Computed values

Compound	Space group	Case	Functional	Remark	Result	measured
Rh<sub>2</sub>NiTe<sub>4</sub>	#227	-	DFT (r2SCAN)	-	plasma frequency 1.91 eV; rms electron group velocity at E<sub>F</sub> 2.76 ×10⁵ m/s; λ × ρ<sub>0</sub> 45.8 ×10⁻¹⁶ Ω m²	-
GaHgSTe	#164	-	HSE06+D3(BJ)	without LO-TO splitting	maximum zone-center phonon frequency (no LO-TO splitting) 369 cm-1	-
WSiO<sub>5</sub>	#15	holes	r2SCAN with spin–orbit coupling	-	Seebeck coefficient S at room temperature and doping concentration 1e+18 cm⁻³ 715 uV/K; Seebeck coefficient S at room temperature and doping concentration 1e+19 cm⁻³ 517 uV/K; Seebeck coefficient S at room temperature and doping concentration 1e+20 cm⁻³ 320 uV/K; Seebeck coefficient S at room temperature and doping concentration 1e+21 cm⁻³ 137 uV/K	-
TiHfN<sub>2</sub>	#164	(10-10) surface plane, 3.6 Å film	DFT (LDA)	-	E<sub>vac</sub> − E<sub>F</sub> 3.09 eV	-
SrBiO2Cl	Cmcm	electrons	HSE06 with spin–orbit coupling	-	maximum S²σ/τ at room temperature 15 ×10¹⁰ W/(m K² s); maximum S²σ/τ at 600 K 28 ×10¹⁰ W/(m K² s); maximum S²σ/τ at 900 K 36 ×10¹⁰ W/(m K² s)	-
cubic CdSe	#216	-	DFT-PBEsol	-	lattice thermal conductivity at room temperature, averaged over x, y and z 9.274 W/mK; orientation-averaged phonon thermal conductivity at room temperature for isotopically pure material 9.615 W/mK	CdSe (P63mc): thermal conductivity = 9 W/(m K) (300 K, approximate)
TaHfTiSe<sub>6</sub>	#156	neutral Ta<sub>i</sub> defect, 36-atom cell	rVV10	-	average DOS within approximately ±0.4 eV of the Fermi level 0.487 states/eV per atom	-
Sn<sub>2</sub>SrP<sub>2</sub>	#164	-	r2SCAN+rVV10	-	mean Bader effective charge Q<sub>B</sub> of Sr 1.40 e; mean Bader effective charge Q<sub>B</sub> of Sn 0.64 e; mean Bader effective charge Q<sub>B</sub> of P -1.34 e	-
NaC<sub>3</sub>H<sub>2</sub>O<sub>3</sub>N<sub>3</sub>·H<sub>2</sub>O	#2	conduction electrons	r2SCAN with spin–orbit coupling	The electrons are so heavy that they may hop rather than move in bands, which the calculation assumes	Seebeck coefficient S at room temperature and doping concentration 1e+18 cm⁻³ -693 uV/K; Seebeck coefficient S at room temperature and doping concentration 1e+19 cm⁻³ -494 uV/K; Seebeck coefficient S at room temperature and doping concentration 1e+20 cm⁻³ -295 uV/K; Seebeck coefficient S at room temperature and doping concentration 1e+21 cm⁻³ -92 uV/K	-
Ti<sub>3</sub>Zr	#63	-	DFT (r2SCAN)	metallic, and in good metals electrons carry most of the heat	B/G ratio 2.37; longitudinal wave speed c<sub>L</sub> 5.72 km s⁻¹; shear-wave speed c<sub>s</sub> 2.97 km s⁻¹; average sound velocity 3.32 km s⁻¹; Θ<sub>D</sub> 371 K; κ<sub>ph</sub>,min 0.91 W/mK	-
ScGe deposited on AlN(10-10)	-	-	DFT (r2SCAN)	-	interfacial energy 1.48 J m⁻²	-
Al<sub>6</sub>PdRh<sub>5</sub>	#71	-	DFT (r2SCAN)	-	DOS at E<sub>F</sub> 0.46 per eV per atom	-
KC6	P6/mmm	spin-orbit: if heavy	linear response in r2SCAN	-	electron-phonon mass enhancement parameter λ 0.62	-
InGaAs<sub>2</sub>	#26	-	DFT (r2SCAN)	-	cell volume per atom 25.5 Å3/atom	-
Sn<sub>3</sub>AuCa<sub>4</sub>	#123	(110) surface plane, terminated by Sn3AuCa4 over Sn3AuCa4	DFT (r2SCAN)	-	mean of the two principal surface stresses (tension positive) 1.3 N/m	-
Th<sub>2</sub>YP<sub>3</sub>	#71	-	DFT (r2SCAN)	-	ħω_p (intraband, unscreened) 5.01 eV; minimum unscreened plasma energy over polarizations 4.86 eV; lowest plasmon frequency 1.55 eV; width of the transparent region above the plasmon frequency 0.14 eV; opaque-surface solar absorptance α<sub>sol</sub> 54 %; VLT (10 nm film) 62 %	-